r2SCAN+rVV10 run on Au2SbS2 (C2/m) finished: Au-projected mean phonon frequency = 73 1/cm, Sb-projected mean phonon frequency = 107 1/cm, S-projected mean phonon frequency = 284 1/cm
DFT-r2SCAN run on BeP2N4 (R-3) finished: Be-projected mean phonon frequency = 630 1/cm, P-projected mean phonon frequency = 592 1/cm, N-projected mean phonon frequency = 698 1/cm
DFT-r2SCAN run on V4Al23 (P63/mmc) finished: V-projected mean phonon frequency = 262 1/cm, Al-projected mean phonon frequency = 249 1/cm
r2SCAN+rVV10 run on BaTe3 (P-421m) finished: Ba-projected mean phonon frequency = 69 1/cm, Te-projected mean phonon frequency = 90 1/cm